Simulation summary

r2SCAN run on a-Fe-B-Ti (26 at.% B and 12 at.% Ti, balance Fe) (remark: a learned potential made the glass; this method failed its lab check) finished: vibrational thermal conductivity at room temperature = 0.86 W/(m·K)
r2SCAN run on amorphous Fe40Ni39Hf11B10 (remark: a learned potential made the glass; this method failed its lab check) finished: vibrational thermal conductivity at room temperature = 0.66 W/(m·K)
r2SCAN run on a-Fe-Co-Nb-P (18 at.% Co, 8 at.% Nb and 7 at.% P, balance Fe) (remark: a learned potential made the glass; this method failed its lab check) finished: vibrational thermal conductivity at room temperature = 0.87 W/(m·K)